Q: What does r²SCAN give for NdNiGa2 [Cmmm]?
A: The energy above hull is 0.0 meV/atom, the states at Fermi level is 0.56 per eV per atom, the unenhanced Sommerfeld coefficient is 5.28 mJ/(mol K²) and the density is 7.53 g/cm³.

Q: What does r²SCAN give for hexagonal MoN₂ [P6₃/mmc]?
A: The isochoric heat capacity (50 K) is 1.5 J/(mol K), the isochoric heat capacity (100 K) is 9.6 J/(mol K), the isochoric heat capacity (200 K) is 29.1 J/(mol K), the isochoric heat capacity (298 K) is 44.1 J/(mol K), the isochoric heat capacity (600 K) is 63.9 J/(mol K) and the isochoric heat capacity (1000 K) is 70.5 J/(mol K).

Q: What does r²SCAN give for hexagonal Hf₃Ni₄Si₂ [P6̄2m]?
A: The energy above hull is 77 meV/atom, the cohesive energy is 5.92 eV/atom, the states at Fermi level is 0.83 per eV per atom, the unenhanced Sommerfeld coefficient is 17.64 mJ/(mol K²), the density is 10.64 g/cm³ and the formation energy with spin-orbit coupling is -0.699 eV/atom.

Task: estimate the r2SCAN+rVV10, harmonic result for Tl2GeTe4 [Pnma] (element: Tl).
Answer: ratio of the lowest phonon gap's upper edge to its lower (1 if there is no gap) by r2SCAN 1.29, zero-point energy by r2SCAN 15.4 meV per atom, vibrational entropy at 298 K by r2SCAN 382.9 J/(mol K), mean frequency of Tl's vibrations by r2SCAN 36 cm⁻¹ and mean force constant of Tl by r2SCAN 19 N/m

Q: What does PBEsol+DMFT give for zircon-type TmCrO₄(110) surface (5.0 Å slab)?
A: The electronic heat capacity coefficient γ is 35.334 mJ/(mol K²).

Q: What does r²SCAN give for orthorhombic DyZn₂ [Imma]?
A: The isochoric heat capacity (50 K) is 32.7 J/(mol K), the isochoric heat capacity (100 K) is 57.6 J/(mol K), the isochoric heat capacity (200 K) is 69.6 J/(mol K), the isochoric heat capacity (298 K) is 72.3 J/(mol K), the isochoric heat capacity (600 K) is 74.1 J/(mol K) and the isochoric heat capacity (1000 K) is 74.7 J/(mol K).

Task: estimate the r2SCAN+rVV10 result for amorphous Ga27Ge5Se68 (remark: a learned potential made the glass).
Answer: vibrational entropy at 300 K 4.71 k_B per atom and zero-point energy 27.9 meV/atom

Task: estimate the r²SCAN result for Sr3MgGe2 [Ibam].
Answer: vibrational entropy (50 K) 37.2 J/(mol K), vibrational entropy (100 K) 100.8 J/(mol K), vibrational entropy (200 K) 189.6 J/(mol K), vibrational entropy (298 K) 246.0 J/(mol K), vibrational entropy (600 K) 349.2 J/(mol K) and vibrational entropy (1000 K) 424.8 J/(mol K)

Task: estimate the PBEsol+DMFT result for FeV2InN [P4/mmm].
Answer: electronic heat capacity coefficient γ 41.750 mJ/(mol K²)

Q: What does r2SCAN+rVV10 give for orthorhombic Ba₃ThSe₇ [Imm2]?
A: The isochoric heat capacity (50 K) is 135 J/(mol K), the isochoric heat capacity (100 K) is 218 J/(mol K), the isochoric heat capacity (200 K) is 257 J/(mol K), the isochoric heat capacity (298 K) is 266 J/(mol K), the isochoric heat capacity (600 K) is 273 J/(mol K) and the isochoric heat capacity (1000 K) is 274 J/(mol K).

Q: What does r²SCAN give for orthorhombic Ca₂Au₄Al₃ [Cmce]?
A: The energy above hull is 25 meV/atom, the cohesive energy is 3.87 eV/atom, the states at Fermi level is 0.36 per eV per atom, the unenhanced Sommerfeld coefficient is 7.65 mJ/(mol K²), the density is 8.98 g/cm³ and the formation energy with spin-orbit coupling is -0.713 eV/atom.

Q: What does PBEsol+DMFT give for hexagonal Ti₂S [P6₃/mmc]?
A: The electronic heat capacity coefficient γ is 5.391 mJ/(mol K²).

Q: What does r²SCAN give for orthorhombic MgPt₃Zn₂ [Cmmm]?
A: The energy above hull is 2 meV/atom, the cohesive energy is 4.35 eV/atom, the states at Fermi level is 0.22 per eV per atom, the unenhanced Sommerfeld coefficient is 3.06 mJ/(mol K²), the density is 14.08 g/cm³ and the formation energy with spin-orbit coupling is -0.695 eV/atom.

Task: estimate the r²SCAN result for tetragonal Ca₂Ni₄SnSb₃ [P4̄m2].
Answer: energy above hull 25 meV/atom, cohesive energy 3.90 eV/atom, states at Fermi level 0.50 per eV per atom, unenhanced Sommerfeld coefficient 11.9 mJ/(mol K²), density 6.78 g/cm³ and formation energy with spin-orbit coupling -0.526 eV/atom

Q: What does r²SCAN give for tetragonal Ca₂Sc₂Sb₂O [I4/mmm]?
A: The energy above hull is 25 meV/atom, the cohesive energy is 4.61 eV/atom, the states at Fermi level is 0.48 per eV per atom, the unenhanced Sommerfeld coefficient is 7.91 mJ/(mol K²), the density is 4.48 g/cm³ and the formation energy with spin-orbit coupling is -1.735 eV/atom.

Task: estimate the PBEsol+DMFT result for hexagonal Sc₃Zr₃MnSb₂ [P6̄2m] (at 1 GPa).
Answer: electronic heat capacity coefficient γ 39.753 mJ/(mol K²)

Task: estimate the PBEsol+DMFT result for MgCu4Sn-type MgYNi₄.
Answer: electronic heat capacity coefficient γ 14.304 mJ/(mol K²)

Q: What does r²SCAN give for tetragonal Ca₂MnPt₃Ge₄ [P4̄m2]?
A: The energy above hull is 20 meV/atom, the cohesive energy is 4.76 eV/atom, the states at Fermi level is 0.42 per eV per atom, the unenhanced Sommerfeld coefficient is 9.8 mJ/(mol K²), the density is 8.93 g/cm³ and the formation energy with spin-orbit coupling is -0.750 eV/atom.

Task: estimate the r²SCAN result for tetragonal Pd₁₂PtAg₃ [P4/mmm].
Answer: energy above hull 15 meV/atom, cohesive energy 3.99 eV/atom, states at Fermi level 1.01 per eV per atom, unenhanced Sommerfeld coefficient 38.1 mJ/(mol K²), density 12.14 g/cm³ and formation energy with spin-orbit coupling -0.023 eV/atom

Task: estimate the r²SCAN result for SrCaPd4Ge2 [P-6m2].
Answer: energy above hull 66 meV/atom, cohesive energy 4.20 eV/atom, states at Fermi level 0.48 per eV per atom, unenhanced Sommerfeld coefficient 9.12 mJ/(mol K²) and density 7.02 g/cm³

Task: estimate the r2SCAN+rVV10 result for RbCH4 [Pnma].
Answer: energy above hull 64 meV/atom, cohesive energy 3.17 eV/atom, states at Fermi level 0.15 per eV per atom, unenhanced Sommerfeld coefficient 2.16 mJ/(mol K²) and density 1.19 g/cm³

Task: estimate the PBEsol+DMFT result for Zr4TiO5 [C2/m].
Answer: electronic heat capacity coefficient γ 8.80 mJ/(mol K²)

Task: estimate the PBEsol+DMFT result for rhombohedral MnFe₃Si₄ [R3] ((0001) in-plane biaxial strain of -1.6%).
Answer: electronic heat capacity coefficient γ 24.808 mJ/(mol K²)

Task: estimate the r²SCAN result for tetragonal HfNi₉Al₂ [P4/mmm].
Answer: energy above hull 8 meV/atom, cohesive energy 5.06 eV/atom, states at Fermi level 0.59 per eV per atom, unenhanced Sommerfeld coefficient 16.6 mJ/(mol K²), density 9.15 g/cm³ and formation energy with spin-orbit coupling -0.443 eV/atom

Task: estimate the r2SCAN+U result for trigonal BaNi(PO₄)₂ [P3̄].
Answer: isochoric heat capacity (50 K) 30 J/(mol K), isochoric heat capacity (100 K) 78 J/(mol K), isochoric heat capacity (200 K) 151 J/(mol K), isochoric heat capacity (298 K) 197 J/(mol K), isochoric heat capacity (600 K) 260 J/(mol K) and isochoric heat capacity (1000 K) 283 J/(mol K)

Q: What does r²SCAN give for rhombohedral Fe₆Co [R3̄]?
A: The energy above hull is 19 meV/atom, the cohesive energy is 4.73 eV/atom, the states at Fermi level is 0.64 per eV per atom, the unenhanced Sommerfeld coefficient is 10.50 mJ/(mol K²) and the density is 8.08 g/cm³.

Q: What does r²SCAN give for tetragonal SrAu₄Al₈Si [P4mm]?
A: The energy above hull is 13 meV/atom, the cohesive energy is 4.02 eV/atom, the states at Fermi level is 0.27 per eV per atom, the unenhanced Sommerfeld coefficient is 8.8 mJ/(mol K²), the density is 7.04 g/cm³ and the formation energy with spin-orbit coupling is -0.563 eV/atom.

Q: What does PBEsol+DMFT give for tetragonal CoRu₂Ni [P4/mmm]?
A: The electronic heat capacity coefficient γ is 21.444 mJ/(mol K²).

Q: What does PBEsol+DMFT give for tetragonal RhNi₃Cu₄ [I4/mmm]?
A: The electronic heat capacity coefficient γ is 73.200 mJ/(mol K²).

Task: estimate the r²SCAN result for YAu2In3 [Pmc21].
Answer: energy above hull 57 meV/atom, cohesive energy 3.56 eV/atom, states at Fermi level 0.36 per eV per atom, unenhanced Sommerfeld coefficient 5.16 mJ/(mol K²), density 10.14 g/cm³ and formation energy with spin-orbit coupling -0.551 eV/atom

Task: estimate the PBEsol+DMFT result for cubic K₂ScRuO₆ [Fm3̄m] (in the K₂LaRuO₆ lattice).
Answer: electronic heat capacity coefficient γ 18.64 mJ/(mol K²)

Q: What does r²SCAN give for orthorhombic CaCoNp₂N₄ [Cmcm]?
A: The energy above hull is 116 meV/atom, the cohesive energy is 5.50 eV/atom, the states at Fermi level is 0.41 per eV per atom, the unenhanced Sommerfeld coefficient is 7.68 mJ/(mol K²), the density is 9.27 g/cm³ and the formation energy with spin-orbit coupling is -1.189 eV/atom.